DFT results

Ni$_{3}$In$_{2}$Bi$_{5}$ intermetallic (space group P4/mmm, No. 123)
functional: r²SCAN+rVV10
total spin moment: 0.00 μB per formula unit

magnesium cadmium arsenide MgCd$_{2}$As$_{2}$ (space group P$\bar{3}$m1, No. 164)
functional: r²SCAN+rVV10
total spin moment: 0.00 μB per formula unit

TlGdOSe (space group P4/nmm, No. 129)
functional: r²SCAN+rVV10
total spin moment: 0.00 μB per formula unit

calcium europium niobium oxide CaEu$_{3}$Nb$_{2}$O$_{9}$ (space group P$\bar{3}$m1, No. 164)
functional: DFT-r2SCAN
total spin moment: 21.0 μB per formula unit

Sc$_{2}$Hf$_{4}$GeSe$_{12}$ (space group C2/m, No. 12)
functional: DFT-r2SCAN
total spin moment: 0.00 μB per formula unit

Y6MgIn (space group Pm-3)
functional: DFT-r2SCAN
total spin moment: 0.00 μB per formula unit

Y3H2S3 (space group I4/mmm)
functional: r²SCAN+rVV10
total spin moment: 0.00 μB per formula unit

KSeO2F (space group P21/m)
functional: DFT-HSE06
total spin moment: 0.00 μB per formula unit